First-principles data

| Crystal | Space group | Theory | Remark | Result |
|---|---|---|---|---|
| Tl2CrO3 | Cmcm | PBE+U | another spin order may be lower | total spin moment 2.00 μB per formula unit |
| BaInO | P4/mmm | r²SCAN | - | total magnetic moment per formula unit 0.00 μB |